DFT results

GGA-PBEsol predicts that Ru₄CrMn₃ [Im3̄m, no. 229] (remark: another spin order may be lower) has a total spin moment of 10.27 μB/formula unit.
r²SCAN+U gives Cd₂CuCs₃F₉ [C2/m, no. 12] a net magnetic moment of 0.00 μB per formula unit.
r²SCAN+D4 predicts that As₆Br₆O₄Se₂ [C2, no. 5] has a net magnetic moment of 0.00 μB per formula unit.
r²SCAN predicts that K3Fe2F7 [I4/mmm] has a magnetic moment of 0.00 μB/formula unit.